{"compound": "orthorhombic lead dibromide (PbBr2)", "system": "under 2 GPa", "method": "r2SCAN", "lowest ω_opt(Γ) (< 0 if imaginary) [cm-1]": 23.47, "average linear CTE at 300 K [ppm/°C]": 20.08, "overall Grueneisen parameter (T = 300 K)": 1.518, "heat capacity Cp at 300 K [J/(mol K)]": 75.63, "S(298.15 K) [J/(mol K)]": 151.14, "lab value": "PbBr2 (Pnma) at ambient pressure: heat capacity 80.12 J/(mol K) (298 K), standard entropy 161.1 J/(mol K) (298 K)"}
{"compound": "InHg2CuTe4", "space_group": "#121", "method": "PBEsol", "lowest ω_opt(Γ) (< 0 if imaginary) [cm-1]": 31.16, "average linear CTE at 300 K [ppm/°C]": 6.516, "overall Grueneisen parameter (T = 300 K)": 0.714, "heat capacity Cp at 300 K [J/(mol K)]": 195.52, "S(298.15 K) [J/(mol K)]": 385.60}
{"compound": "IrW3", "space_group": "#223", "method": "PBEsol", "lowest ω_opt(Γ) (< 0 if imaginary) [cm-1]": 88.50, "average linear CTE at 300 K [ppm/°C]": 6.263, "overall Grueneisen parameter (T = 300 K)": 2.395, "heat capacity Cp at 300 K [J/(mol K)]": 100.04, "S(298.15 K) [J/(mol K)]": 156.24}
{"compound": "orthorhombic calcium dihydride (CaH2)", "method": "PBEsol", "lowest ω_opt(Γ) (< 0 if imaginary) [cm-1]": 126.9, "average linear CTE at 300 K [ppm/°C]": 14.08, "overall Grueneisen parameter (T = 300 K)": 1.140, "heat capacity Cp at 300 K [J/(mol K)]": 38.70, "S(298.15 K) [J/(mol K)]": 35.13, "lab value": "heat capacity 41 J/(mol K) (298.15 K), standard entropy 42 J/(mol K) (298.15 K)"}
{"compound": "BiCoTi", "space_group": "#216", "method": "r2SCAN", "lowest ω_opt(Γ) (< 0 if imaginary) [cm-1]": 205.1, "average linear CTE at 300 K [ppm/°C]": 8.846, "overall Grueneisen parameter (T = 300 K)": 1.688, "heat capacity Cp at 300 K [J/(mol K)]": 70.53, "S(298.15 K) [J/(mol K)]": 94.20}
{"compound": "BeGeAs2", "space_group": "I-42d", "method": "PET-OMAD-S (machine-learned potential)", "lowest ω_opt(Γ) (< 0 if imaginary) [cm-1]": 96.12, "average linear CTE at 300 K [ppm/°C]": 5.644, "overall Grueneisen parameter (T = 300 K)": 0.651, "heat capacity Cp at 300 K [J/(mol K)]": 85.68, "S(298.15 K) [J/(mol K)]": 108.08}
{"compound": "orthorhombic barium difluoride (BaF2)", "method": "PET-OMAD-S (machine-learned potential)", "lowest ω_opt(Γ) (< 0 if imaginary) [cm-1]": 37.59, "average linear CTE at 300 K [ppm/°C]": 24.42, "overall Grueneisen parameter (T = 300 K)": 1.837, "heat capacity Cp at 300 K [J/(mol K)]": 72.81, "S(298.15 K) [J/(mol K)]": 101.10, "lab value": "BaF2 (cubic, Fm-3m): standard entropy 96 J/(mol K); BaF2 (fluorite, Fm-3m): Grüneisen parameter 1.57 (thermal expansion data), heat capacity 71.21 J/(mol K) (298 K)"}
{"compound": "AlYScMg", "space_group": "#216", "method": "r2SCAN", "lowest ω_opt(Γ) (< 0 if imaginary) [cm-1]": 188.6, "average linear CTE at 300 K [ppm/°C]": 11.94, "overall Grueneisen parameter (T = 300 K)": 1.290, "heat capacity Cp at 300 K [J/(mol K)]": 95.68, "S(298.15 K) [J/(mol K)]": 124.72}